Calculated properties

1. C7H14ClNO2 in P21/m: r²SCAN+rVV10 mean Bader basin volume (C) 7.4 Å³, mean Bader basin volume (H) 5.1 Å³, mean Bader basin volume (O) 17.9 Å³, mean Bader basin volume (N) 11.8 Å³, mean Bader basin volume (Cl) 34.0 Å³
2. CaNaCs2Br5 in #36: r²SCAN+rVV10 mean Bader basin volume (Cs) 38.1 Å³, mean Bader basin volume (Na) 10.6 Å³, mean Bader basin volume (Ca) 14.3 Å³, mean Bader basin volume (Br) 44.4 Å³
3. C16H12Br2N4Zn in #2: r²SCAN+rVV10 mean Bader basin volume (Zn) 12.3 Å³, mean Bader basin volume (C) 10.0 Å³, mean Bader basin volume (N) 14.6 Å³, mean Bader basin volume (H) 6.5 Å³, mean Bader basin volume (Br) 42.0 Å³
4. PaSr2Rb3S6 in #12: r²SCAN+rVV10 mean Bader basin volume (Rb) 28.5 Å³, mean Bader basin volume (Sr) 19.1 Å³, mean Bader basin volume (Pa) 18.9 Å³, mean Bader basin volume (S) 35.4 Å³
5. C3H6AuIN2S in #14: r²SCAN+rVV10 mean Bader basin volume (Au) 27.0 Å³, mean Bader basin volume (C) 7.7 Å³, mean Bader basin volume (N) 13.8 Å³, mean Bader basin volume (H) 5.2 Å³, mean Bader basin volume (S) 25.1 Å³, mean Bader basin volume (I) 46.0 Å³
6. Pd3NiCr in #15: r²SCAN mean Bader basin volume (Cr) 10.5 Å³, mean Bader basin volume (Ni) 11.7 Å³, mean Bader basin volume (Pd) 16.0 Å³
7. InRhEr4 in #216: r²SCAN mean Bader basin volume (Er) 21.5 Å³, mean Bader basin volume (Rh) 31.8 Å³, mean Bader basin volume (In) 34.0 Å³
8. Ni3Ta2Cs3S8 in #5: r²SCAN+rVV10 mean Bader basin volume (Cs) 36.9 Å³, mean Bader basin volume (Ni) 13.4 Å³, mean Bader basin volume (Ta) 14.2 Å³, mean Bader basin volume (S) 30.3 Å³